When CsCl-type InPd is calculated with mBEEF, the unit cell volume is 34.45 Å³, the number of formula units Z is 1 and the volume per atom is 17.23 Å³. We ran r2SCAN on rhodium monosilicide (RhSi) [P-62m] and found that its unit-cell volume (6 atoms) is 91.86 Å³. We ran PBE on Cu2B2S3 [C2/m] and found that its unit-cell volume (28 atoms) is 406.3 Å³. When ordered AgCl0.5Br0.5 [I-42d] is calculated with PBEsol, the volume of the unit cell (16 atoms) is 434.8 Å³. We ran r2SCAN+rVV10 on OsLa6Cs4Br13 [P-1] and found that its unit-cell volume (Z = 1) is 923.3 Å³ and its volume per atom is 38.47 Å³. We ran r2SCAN+rVV10 on vacancy-ordered double perovskite cesium hexabromohafnate [Fm-3m] and found that its unit cell volume is 1247 Å³ and its number of formula units Z is 4. When OsMnTl2O6 [Fm-3m] is calculated with r2SCAN+U, the cell volume is 533.6 Å³ and the number of formula units Z is 4. When rock-salt PbTe [Fm-3m] is calculated with PBEsol, the unit cell volume is 267.5 Å³ and the number of atoms in the cell is 8. When FeCu [P-6m2] is calculated with r2SCAN, the unit cell volume (Z = 1) is 23.54 Å³. We ran r2SCAN on gallium(III) antimonide (GaSb) and found that its unit-cell volume is 230.5 Å³ and its number of formula units Z is 4. We ran HSE06 on CaSbAsO6 [P312] and found that its cell volume (Z = 1) is 112.5 Å³. When Ta2AgCu5 [P4/mmm] is calculated with PBEsol, the unit cell volume (Z = 1) is 107.7 Å³ and the volume per atom is 13.46 Å³. We ran r2SCAN on Al2Rh3Ti [P4/nmm] and found that its unit cell volume (Z = 4) is 330.2 Å³ and its volume per atom is 13.76 Å³. We ran PBE on rutile MgF2 [P42/mnm] and found that its volume of the unit cell (Z = 2) is 68.27 Å³. When In2TeSe2 [I41md] is calculated with r2SCAN+rVV10, the unit cell volume (Z = 4) is 678.0 Å³. When C20F18N4 [P-1] is calculated with BEEF-vdW, the unit cell volume (42 atoms) is 528.7 Å³. We ran r2SCAN+rVV10 on Sn2Cs4Te7 [C2/c] and found that its unit-cell volume (Z = 4) is 2369 Å³ and its volume per atom is 45.56 Å³. We ran r2SCAN on GdRbCs2Cl6 [Fm-3m] and found that its unit cell volume (Z = 4) is 1518 Å³. We ran MACE-MPA-0 (machine-learned potential) on GaAgSe2O8 [C2/m] and found that its unit cell volume is 362.1 Å³ and its number of atoms in the cell is 24. We ran r2SCAN+rVV10 on C24H22N8O8Zn [P-1] and found that its conventional cell volume is 587.8 Å³ and its number of atoms in the cell is 63. When GeO2 [P41212] is calculated with WC, the cell volume V (Z = 4) is 167.1 Å³. When Pb2GeO6 [P321] is calculated with r2SCAN, the unit cell volume (27 atoms) is 329.7 Å³. When Pb4GeS5 [P1] is calculated with HSE06, the volume of the conventional unit cell is 262.3 Å³ and the number of atoms in the cell is 10. We ran PBEsol on NiIrSi4 [P4/mmm] and found that its conventional cell volume (Z = 1) is 84.59 Å³ and its volume per atom is 14.10 Å³.